According to DFT-r2SCAN, La₅NO₂S₄ (C2/m, no. 12) has a molar heat capacity at constant volume at 50 K of 70 J/(mol K), a molar heat capacity at constant volume at 100 K of 161 J/(mol K), a molar heat capacity at constant volume at 200 K of 242 J/(mol K), a molar heat capacity at constant volume at 298 K of 270 J/(mol K), a molar heat capacity at constant volume at 600 K of 292 J/(mol K) and a molar heat capacity at constant volume at 1000 K of 296 J/(mol K).
At the DFT-r2SCAN level, Ca₆Mg₂N (Fm-3m, no. 225) shows a minimum optical phonon frequency ω_min at the Γ point (imaginary modes negative) of 50.40 cm-1, a mean linear thermal expansivity at room temperature of 16.41 ppm/K, a mean Gruneisen parameter ⟨γ⟩ (300 K) of 1.080, a heat capacity at room temperature under constant pressure of 219.42 J/(mol K) and a standard entropy at 298.15 K of 307.08 J/(mol K).
According to DFT-r2SCAN, AuNi₂Y₂ (Cmmm, no. 65) has a hull distance of 17 meV atom⁻¹, an atomization energy per atom of 4.78 eV atom⁻¹, a DOS at the Fermi level of 0.72 per eV per atom, a band-structure Sommerfeld coefficient γ_band of 8.50 mJ/(mol K²), a ρ_calc of 8.59 g/cm3 and a ΔEf with SOC of -0.600 eV atom⁻¹.
At the DFT-r2SCAN level, Au₄Mg₂Zn₃ (C2/m, no. 12) shows a hull distance of 38 meV atom⁻¹, an atomization energy per atom of 2.75 eV atom⁻¹, a DOS at the Fermi level of 0.25 per eV per atom, a band-structure Sommerfeld coefficient γ_band of 5.31 mJ/(mol K²), a ρ_calc of 11.67 g/cm3 and a ΔEf with SOC of -0.367 eV atom⁻¹.
At the DFT-r2SCAN level, CNZr₂ (R-3m, no. 166) shows a hull distance of 8 meV atom⁻¹, an atomization energy per atom of 7.47 eV atom⁻¹, a DOS at the Fermi level of 0.25 per eV per atom, a band-structure Sommerfeld coefficient γ_band of 2.32 mJ/(mol K²) and a ρ_calc of 6.88 g/cm3.
At the DFT-r2SCAN level, Ti8C4O3N (R-3m) shows a hull distance of 5 meV atom⁻¹, an atomization energy per atom of 6.92 eV atom⁻¹, a DOS at the Fermi level of 0.37 per eV per atom, a band-structure Sommerfeld coefficient γ_band of 14.1 mJ/(mol K²) and a ρ_calc of 5.15 g/cm3.
At the DFT-r2SCAN level, Ag₅AuPd₁₂ (C2/m, no. 12) shows a hull distance of 19 meV atom⁻¹, an atomization energy per atom of 3.76 eV atom⁻¹, a DOS at the Fermi level of 0.98 per eV per atom, a band-structure Sommerfeld coefficient γ_band of 41.6 mJ/(mol K²), a ρ_calc of 11.86 g/cm3 and a ΔEf with SOC of -0.040 eV atom⁻¹.
According to DFT-PBEsol, ZrPd2In (Fm-3m) has a minimum optical phonon frequency ω_min at the Γ point (imaginary modes negative) of 83.79 cm-1, a mean linear thermal expansivity at room temperature of 12.41 ppm/K, a mean Gruneisen parameter ⟨γ⟩ (300 K) of 2.498, a heat capacity at room temperature under constant pressure of 101.32 J/(mol K) and a standard entropy at 298.15 K of 171.84 J/(mol K).